With r2SCAN+rVV10 with HSE06 band edges, we obtain for cubic GaAs(100) covered by tetragonal PrOI(001) (remark: 4f levels left out) a valence-band edge of PrOI above that of GaAs of -2.22 eV and a conduction-band edge of PrOI above that of GaAs of 0.794 eV.
With r2SCAN meta-GGA, we obtain for K2SrP2O7 (P21/c) an energy above the convex hull of 0.0 meV/atom, an E_coh of 5.24 eV atom⁻¹ and a ρ of 3.05 g/cm^3.
Calculations on a self-trapped hole (STH) in orthorhombic HfSnO4 (Cmmm) with r2SCAN meta-GGA yield an EST of 0.29 eV, a trap level above the valence band edge of 1.39 eV, a structural distortion energy ΔE_dist of 1.10 eV and a hopping barrier of 0.26 eV.
With r2SCAN meta-GGA, we obtain for orthorhombic BaCeO(O2)2 (Pmmm) a cell volume per atom of 14.1 A^3/atom.
With r2SCAN meta-GGA, we obtain for monoclinic Ta5Cr (C2/m) a shortest Ta–Cr distance of 2.70 Å and a dNN(Ta–Ta) of 2.80 Å.
With r2SCAN meta-GGA, we obtain for CsPbPO4 (Pnma) a cell volume per atom of 18.3 A^3/atom.
Calculations on the copper interstitial (Cu_i) in tetragonal Hg2GeTe4 (I-4) with r2SCAN+rVV10 (remark: sensitive to the k-mesh, may include the filling of a band) yield an E_bind (single Cu interstitial) of -0.47 eV.
With r2SCAN meta-GGA, we obtain for monoclinic Ra2LaPaO6 (C2/m) a shortest Pa–O distance of 2.19 Å, a shortest La–O distance of 2.41 Å and a shortest Ra–O distance of 2.78 Å.
Calculations on trigonal AlB2P2Sb (P3m1) with HISS yield a theoretical lowest direct band-gap energy E_dir of 1.826 eV, a harmonic mean of the directional hole effective masses of 0.285 m_0, a shear modulus (VRH average) of 88.91 GPa, a modulus of elasticity (Hill average) of 213.3 GPa, an elastic stiffness constant C11 of 238.6 GPa and an elastic stiffness constant C12 of 53.44 GPa.
With the study of adsorption in the RPA (on RPBE's orbitals and structures), we obtain for the (001) surface of Ca8Ni3Au5 (Cmm2) (sites: 2) a RPA energy of atop CO relative to its most stable non-atop site of 0.06 eV.
Calculations on cubic Y2CuAu (Fm-3m) (fixed Y2CuGa cell) with HISS yield a theoretical VBM–CBM gap of 0.00 eV.
Calculations on tetragonal TiMoN2 (210) (P4/mmm) with r2SCAN meta-GGA (remark: perhaps lowered by a distortion) yield a surface energy per unit area of 1.38 J/m².